{"compound": "wolframite-type MgWO4", "method": "r2SCAN+U", "mass per unit volume [g cm⁻³]": 6.89, "formation energy with respect to competing phases [meV atom⁻¹]": -100, "measured": "density = 6.89 g/cm³"}
{"compound": "SrPd6Al12", "space_group": "R-3m", "method": "r²SCAN", "unscreened Drude plasma energy [eV]": 2.17, "lowest principal unscreened plasma frequency [eV]": 2.05, "lowest plasmon frequency [eV]": 16.34, "solar-weighted absorptance of an optically thick sample [%]": 39, "daylight transmission at 10 nm thickness [%]": 15, "width of the hyperbolic region [eV]": 0.00}
{"compound": "SrBe3O4", "space_group": "P-62c", "system": "oxygen self-interstitial, Δμ at the growth limit of lowest defect ΔH_f", "method": "r2SCAN with HSE06 band edges", "formation energy (charge +1, Fermi level at VBM) [eV]": 1.51, "formation energy (charge 0, Fermi level at VBM) [eV]": 1.85, "formation energy (charge -1, Fermi level at VBM) [eV]": 3.79, "formation energy (charge -2, Fermi level at VBM) [eV]": 6.00}
{"compound": "Ca2SnO4", "space_group": "Pbam", "method": "r2SCAN+D3(BJ)-ATM", "theoretical E_g [eV]": 3.57, "measured": "band gap = 5.05 eV"}
{"compound": "C12H8F2N2", "space_group": "P21/c", "method": "r2SCAN+rVV10", "distance to the convex hull [meV atom⁻¹]": 378, "cohesive energy (E_coh) [eV atom⁻¹]": 5.21, "mass per unit volume [g cm⁻³]": 1.55}
{"compound": "Hf2IrPt", "space_group": "Cmcm", "method": "r²SCAN", "average volume per atom [Å^3/atom]": 18.3}
{"compound": "wadsleyite (Mg2SiO4)", "space_group": "Imma", "system": "N on O's site, site 8h at 0 0.01 0.26", "method": "r2SCAN with HSE06 band edges", "zero-phonon line for electron capture in charge state 0 [eV]": 3.62, "mean energy of the phonons coupled to electron capture by a center of charge 0 [meV]": 83, "Huang–Rhys factor (lower bound) for electron capture in the 0 charge state": 15.0, "emission peak energy for radiative electron capture in charge state 0 [eV]": 2.38}
{"compound": "B-Ta2O5", "system": "tantalum vacancy defect", "method": "HSE06", "zero-phonon line for electron capture in charge state -1 [eV]": 2.43, "d_FC (electron capture, initial charge state -1) [eV]": 2.49}
{"compound": "CdI2-type MgI2", "system": "holes", "method": "HSE06+SOC", "maximum S²σ/τ at 300 K [×10¹⁰ W/(m K² s)]": 9.2, "maximum S²σ/τ at 600 K [×10¹⁰ W/(m K² s)]": 24, "maximum S²σ/τ at 900 K [×10¹⁰ W/(m K² s)]": 39}
{"compound": "Al5O7(OH)", "space_group": "P63mc", "method": "diffusion Monte Carlo on cohesion (with LDA's fixed nodes)", "DMC cohesive energy [eV atom⁻¹]": 6.19}
{"compound": "TmBi2O4I", "space_group": "P4/mmm", "method": "r²SCAN", "remark": "4f levels left out", "theoretical minimum direct band gap [eV]": 2.29}
{"compound": "Al4BN4P", "space_group": "R3m", "method": "r²SCAN", "lattice parameter along the a axis [angstrom]": 3.078, "lattice parameter c [angstrom]": 39.60, "mass per unit volume [g cm⁻³]": 3.155, "average nearest-neighbour interatomic distance [angstrom]": 1.878}
{"compound": "Zn2WO4", "space_group": "C2/c", "system": "dysprosium at the zinc position", "method": "r2SCAN with HSE06 band edges", "remark": "further charges may be stable", "zero-phonon line for hole capture in charge state -3 [eV]": 1.24, "reorganisation energy λ for hole capture by a centre of charge -3 [eV]": 0.68, "average vibrational quantum for hole capture by a center of charge -3 [meV]": 19, "lower limit on the Huang–Rhys factor for hole capture by a center of charge -3": 36.3, "classical energy barrier for hole capture by multiphonon emission at charge -3 [eV]": 0.12, "peak photon energy emitted if hole capture by the -3 charge state is radiative [eV]": 0.56}
{"compound": "Ag2CdGeS2Te2", "space_group": "Fmm2", "method": "PET-OMat-S (machine-learned potential)", "lowest optical phonon frequency at Γ (imaginary shown as negative) [cm⁻¹]": 21.31}
{"compound": "W2O2Te3Se4Cl8", "space_group": "Cc", "method": "r2SCAN+U+rVV10", "magnetization [T]": 0.048}
{"compound": "As2O5", "space_group": "P212121", "system": "N on O's site, site 4a at 0.21 0.22 0.25", "method": "HSE06", "(0/−1) CTL above the VBM [eV]": 2.37, "(0/−1) CTL below the CBM [eV]": 1.40}
{"compound": "LaSeS", "space_group": "P21/c", "method": "G0W0@r2SCAN (with r2SCAN's spin-orbit coupling added)", "theoretical G0W0+SOC direct band gap [eV]": 1.83, "theoretical E_g,dir − E_g (G0W0+SOC) [eV]": 1.34}
{"compound": "Ca(AsF6)2", "space_group": "P-4m2", "method": "r2SCAN+rVV10 shifted to the HSE06 gap", "long-wavelength limit of the optical refractive index n_∞": 1.41, "high-frequency dielectric constant": 1.98, "refractive index at a wavelength of 589 nm": 1.41, "static electronic birefringence": 0.003, "optical birefringence at 589 nm": 0.004, "Abbe's number": 100}
{"compound": "ScHf4Co5", "space_group": "P4/mmm", "method": "r²SCAN", "ρ × λ (worst axis) [×10⁻¹⁶ Ω m²]": 19.6, "current spin polarization [%]": 73}
{"compound": "MgO", "space_group": "Fm-3m", "system": "interstitial hydrogen adjacent to a magnesium vacancy defect", "method": "HSE06", "magnetic moment (q = +1) [Bohr magnetons]": 2, "magnetic moment (q = 0) [Bohr magnetons]": 1, "magnetic moment (q = -1) [Bohr magnetons]": 0, "magnetic moment (q = -3) [Bohr magnetons]": 0}
{"compound": "LiPbUS4", "space_group": "Imma", "method": "r²SCAN", "electric field gradient (EFG) V_zz at lithium nuclei [×10²¹ V/m²]": -0.096, "EFG asymmetry parameter η at the Li site": 0.35, "Li quadrupolar coupling magnitude [MHz]": 0.092, "highest ν_NQR(Li) [MHz]": 0.047, "electric field gradient (EFG) V_zz at lead nuclei [×10²¹ V/m²]": -14.5, "EFG asymmetry parameter η at the Pb site": 0.21}
{"compound": "Eu5Si3", "space_group": "I4/mcm", "method": "r²SCAN", "11 component of the elastic stiffness tensor in Voigt notation [GPa]": 82.0, "12 component of the elastic stiffness tensor in Voigt notation [GPa]": 21.6, "13 component of the elastic stiffness tensor in Voigt notation [GPa]": 26.1, "33 component of the elastic stiffness tensor in Voigt notation [GPa]": 49.8, "44 component of the elastic stiffness tensor in Voigt notation [GPa]": 30.1, "66 component of the elastic stiffness tensor in Voigt notation [GPa]": 31.8}
{"compound": "Sr2Rh3Zn", "space_group": "R-3m", "method": "r²SCAN", "average volume per atom [Å^3/atom]": 19.1}
{"compound": "Pb2CaAsBr2Cl", "space_group": "P4/mmm", "method": "OFR2", "ΔE_f [eV atom⁻¹]": -1.15}